tetragonal LiGaSnSe4 (I-4, #82) was studied in r2SCAN+rVV10, where its binding energy of a hydrogen-like donor equals 51.7 meV, its orbital radius of a hydrogen-like donor equals 15.5 Å and its static permittivity that screens a point charge equals 9.0.

Within r2SCAN, ScGa3N4 (Cm) is found to have a binding energy of a hydrogen-like donor of 26.9 meV, an orbital radius of a hydrogen-like donor of 24.3 Å and a static permittivity that screens a point charge of 11.0.